Simulation summary

rhombohedral Ga₃AlAs₃Sb in R3m, #160 / LDA / volume of the unit cell (hexagonal axes): 567.4 Å³ / number of formula units Z: 3
monoclinic Nb₂O₅ in C2/c, #15 / r²SCAN+rVV10 / unit cell volume (Z = 4): 275.0 Å³ / volume per atom: 9.820 Å³
WRuSi in F-43m / PBEsol / cell volume V: 192.5 Å³ / number of atoms in the cell: 12
tetragonal HfNCl in P4/nmm, #129 / r²SCAN+D4 / volume of the conventional unit cell: 137.2 Å³ / number of formula units Z: 2
orthorhombic Na₂HgBrCl₃ in Amm2, #38 / r²SCAN / unit cell volume (14 atoms): 364.6 Å³ / volume per atom: 26.04 Å³
tetragonal Ta₄FePt in P4/mcc, #124 / r²SCAN / volume of the conventional unit cell (12 atoms): 199.3 Å³ / volume per atom: 16.61 Å³
tetragonal Ti₅Ir₃ in P4/mmm, #123 / r²SCAN / unit cell volume (8 atoms): 121.2 Å³ / volume per atom: 15.15 Å³
monoclinic Ga₃In₂N₄Sb in Cm, #8 / PBEsol / conventional cell volume (20 atoms): 310.5 Å³
hexagonal Ta₂Ga in P6₃/mmc, #194 / PBEsol / unit cell volume (6 atoms): 98.79 Å³ / volume per atom: 16.47 Å³
orthorhombic BaPrAlO₄ in Cmcm, #63 / r²SCAN / cell volume (Z = 4): 373.4 Å³ / volume per atom: 13.33 Å³
rock-salt KF / r²SCAN+rVV10 / unit cell volume: 147.2 Å³ / number of atoms in the cell: 8 / volume per atom: 18.40 Å³
MnIr2Sn4 in R-3m / vdW-DF-cx (remark: not the ground state) / conventional cell volume (hexagonal axes, 21 atoms): 400.9 Å³
rock-salt KBr in Fm3̄m, #225 / revPBE+D3 / conventional cell volume (8 atoms): 289.3 Å³
tetragonal Sc₃Au₅ in P4/mmm, #123 / r²SCAN / unit cell volume (8 atoms): 148.7 Å³ / volume per atom: 18.59 Å³
β-Mg₃As₂ in P3̄m1, #164 / PBE+D3(BJ) / unit-cell volume: 105.4 Å³ / number of formula units Z: 1
trigonal Ba₃TiSn₂O₉ in P3̄m1, #164 / PBEsol / unit-cell volume: 202.3 Å³ / number of formula units Z: 1
YAgAl in Imm2 / r²SCAN / cell volume V: 258.1 Å³ / number of formula units Z: 4 / volume per atom: 21.51 Å³
D022 NbAl3 in I4/mmm / PET-OMAD-S (machine-learned potential) / cell volume (Z = 2): 125.2 Å³
monoclinic NaLi₂Bi₃S₆ in C2/m, #12 / PBEsol / unit cell volume (Z = 2): 521.7 Å³
orthorhombic Ga₄AlSb₅ in Imm2, #44 / r²SCAN / unit cell volume: 580.0 Å³ / number of formula units Z: 2
tetragonal Nb₂CoB₂H in P4/mbm, #127 / r²SCAN / cell volume V: 115.2 Å³ / number of formula units Z: 2 / volume per atom: 9.600 Å³
tetragonal Ti₄P₅ in I4/m, #87 / PET-OMAD-S (machine-learned potential) / volume of the conventional unit cell (Z = 2): 282.5 Å³
rhombohedral LiCr₂IO₆ in R3, #146 / MACE-MPA-0 (machine-learned potential) / unit cell volume (hexagonal axes): 342.0 Å³ / number of atoms in the cell: 30
rhombohedral HgCd₃S₂Se₂ in R3m, #160 / r²SCAN / unit cell volume (hexagonal axes): 655.8 Å³ / number of formula units Z: 3
hexagonal PdSe in P6₃/mmc, #194 / PBEsol / volume of the unit cell (Z = 2): 71.42 Å³
B1 NaI / rSCAN / cell volume V (Z = 4): 270.4 Å³
MgZn2-type ScTc₂ / r²SCAN / conventional cell volume: 201.1 Å³ / number of formula units Z: 4
Ba2ZnSb2 in Cmc21 / PBEsol / unit cell volume (Z = 4): 700.4 Å³
triclinic Al₂TeS₅ in P1, #1 / r²SCAN+rVV10 / cell volume V: 1564 Å³ / number of formula units Z: 8 / volume per atom: 24.44 Å³
monoclinic TiMoS₃ in P2₁/m, #11 / PBEsol / unit cell volume: 161.6 Å³ / number of atoms in the cell: 10
gamma-TiH in P42/mmc / PBE / volume of the unit cell: 39.99 Å³ / number of formula units Z: 2
monoclinic AsO in P2₁/c, #14 / r²SCAN+rVV10 / cell volume V (Z = 4): 130.4 Å³ / volume per atom: 16.30 Å³